Calculated properties

formula  symmetry  case  theory  remark  result
hexagonal MoBO3  No. 182  -  DFT-r2SCAN  -  crystallographic density D_x 5.06 g cm⁻³; cohesive energy (E_coh) 6.17 eV atom⁻¹
tetragonal AlSc4Zr  No. 123  -  DFT-PBEsol  -  formation energy -0.15 eV atom⁻¹
monoclinic IrSiSe  No. 14  -  DFT-HSE06  -  clamped-ion dielectric permittivity ε(∞) 13.4; RI 3.66; Δn 0.239; reflectance in the transparent region below the gap 0.326; α_el 10.0 Å³ per formula unit
RuMo2Se4  P1  -  r2SCAN shifted to the HSE06 gap  -  computed offset of the absorption onset above the band gap 0.01 eV; direct-transition absorption onset at α = 10 × 10⁴ cm⁻¹ 1.39 eV; direct absorption coefficient at 589 nm 25 per μm; limiting efficiency of a 0.5-micrometre-thick solar cell based on the direct absorption spectrum 32.4 %
trigonal CaLaAl2Si2  No. 164  -  DFT-r2SCAN  metallic, and in good metals electrons carry most of the heat  Wiedemann–Franz electronic thermal conductivity at room temperature 13 W/(m·K); B/G ratio 1.35; longitudinal speed of sound 6.17 km s⁻¹; transverse wave speed c_T 3.77 km s⁻¹; average acoustic velocity 4.16 km s⁻¹; Debye temperature T_D 437 K; glass limit of κ_lat 0.95 W/(m·K)
Sr3In2Sn4  C2/m  -  DFT-r2SCAN  -  number of electrons in occupied 5s states per In atom 1.2; centroid of the occupied In 5s PDOS (E_F = 0) -5.60 eV; number of electrons in occupied 5p states per In atom 2.1; centroid of the occupied In 5p PDOS (E_F = 0) -3.00 eV; number of electrons in occupied 5s states per Sn atom 1.6; centroid of the occupied Sn 5s PDOS (E_F = 0) -6.82 eV
HfPdGe  P21/m  -  DFT-r2SCAN  -  number of electrons in occupied 4p states per Ge atom 3.1; centroid of the occupied Ge 4p PDOS (E_F = 0) -3.79 eV
monoclinic Rb2Mg3O4  No. 15  -  DFT-HSE06  -  computed minimum direct energy gap 4.63 eV; computed band gap including spin-orbit coupling 4.60 eV
trigonal Ba3Fe2ScO9  No. 164  -  DFT-HSE06  -  magnitude of the largest Fe magnetic moment within atomic spheres 3.33 Bohr magnetons; magnitude of the largest O magnetic moment within atomic spheres 0.11 Bohr magnetons
Ga8As3Sb5  P3m1  -  PET-OMAD-S (machine-learned potential)  -  formation energy -0.16 eV atom⁻¹
tetragonal MgNbCo2  No. 123  -  DFT (LDA)  -  computed electronic band gap 0.00 eV
rhombohedral Y2Pt6ZnB  No. 166  -  DFT-r2SCAN  -  computed band gap including spin-orbit coupling 0.00 eV
half-Heusler LiInSi  -  temperature: 300  Boltzmann equation in r2SCAN+rVV10  -  mode-averaged phonon linewidth normalized by frequency at room temperature in r2SCAN with van der Waals corrections 11.9 %
orthorhombic TiCoSi  No. 62  +2% uniaxial strain along [100]  DFT-r2SCAN  -  computed electronic band gap 0.00 eV
monoclinic BiTe2  No. 12  -  r2SCAN and r2SCAN+rVV10  -  frequency of the highest polar LO mode 149 cm⁻¹
monoclinic BaInAmO4  No. 14  -  DFT-r2SCAN  -  magnetic moment per atom 0.86 Bohr magnetons per atom
a-ZTO (Zn:Sn = 53:47)  -  -  r2SCAN+rVV10  a learned potential made the glass  electronic dielectric constant 4.29; ε(0) 15.3
hexagonal Y2Pd3Zn  No. 194  -  DFT-r2SCAN  -  worst-axis ρ_0λ 22.0 ×10⁻¹⁶ Ω m²
rhombohedral Pt6Ga8Al  No. 148  -  DFT-r2SCAN  -  optical reflectivity R at 450 nm 51 %; optical reflectivity R at 550 nm 47 %; optical reflectivity R at 633 nm 46 %; optical reflectivity R at 650 nm 45 %
monoclinic Sr2CoSbO6  No. 14  -  r2SCAN+U  -  volume per atom 12.4 Å3/atom
cubic LaScGa2  No. 225  -  DFT-r2SCAN  -  shortest La–Ga distance 3.10 Å; shortest Sc–Ga distance 3.10 Å
monoclinic AgInTeSe  No. 9  -  r2SCAN+rVV10  -  volume per atom 30.4 Å3/atom
Sr2Pt4GaSn3  P-4m2  -  DFT-r2SCAN  -  interband contribution to ε_2 at 3 eV 6.1; interband contribution to ε_2 at 5 eV 6.3
orthorhombic ordered Hg0.25Cd0.75O  No. 47  +3% uniaxial strain along [010], other dimensions held  BEEF-vdW  without LO-TO splitting  highest optical phonon frequency at Γ 365 cm⁻¹
monoclinic Rb2Tl2PdO6  No. 12  -  DFT-HSE06  -  computed minimum direct energy gap 2.93 eV; computed band gap including spin-orbit coupling 2.88 eV; computed spin-orbit-corrected direct band-gap energy 2.93 eV
B19 MoRh  -  (100) surface, terminated by MoRh over MoRh  DFT-r2SCAN  -  surface energy 2.49 J/m²
monoclinic FeAs2O6  No. 12  -  r2SCAN+U  -  44 component of the elastic stiffness tensor in Voigt notation 44.0 GPa; 55 component of the elastic stiffness tensor in Voigt notation 54.9 GPa; 66 component of the elastic stiffness tensor in Voigt notation 93.2 GPa; 15 component of the elastic stiffness tensor in Voigt notation 3.5 GPa; 25 component of the elastic stiffness tensor in Voigt notation -4.0 GPa; 35 component of the elastic stiffness tensor in Voigt notation -4.0 GPa
AgMg(110) on CaF2(110) (fluorite structure)  -  -  r2SCAN+rVV10 with HSE06 band edges  -  n-type barrier height 2.64 eV
SrAl4O7  Pmn21  (210) surface, ending in O over Al, from the bulk band edges  DFT-r2SCAN  -  surface electron affinity χ 4.33 eV
orthorhombic Cs2KGaSb2  No. 72  -  r2SCAN+rVV10  -  hull distance 1 meV atom⁻¹; cohesive energy (E_coh) 2.43 eV atom⁻¹; crystallographic density D_x 4.27 g cm⁻³; spin-orbit-corrected formation energy per atom -0.585 eV atom⁻¹
rhombohedral TlHoTe2  No. 166  at 300 K  r2SCAN+rVV10  -  lattice thermal conductivity (k_L) 1.3 W/(m·K); lattice thermal conductivity κ_l in the absence of isotopic disorder 1.3 W/(m·K); lattice thermal conductivity including grain-boundary scattering (100 nm grains) 1.0 W/(m·K); thermal diffusivity due to phonons 1.1 mm²/s; constant-volume volumetric heat capacity ρc_v 1.21 MJ/(m³ K); heat-capacity-weighted anharmonic linewidth (% of frequency) 3.1
tetragonal Ca2TiPt7P3  No. 119  -  DFT-r2SCAN  -  DOS at E_F with SOC 0.44 per eV per atom; cohesive energy including spin-orbit coupling 5.26 eV atom⁻¹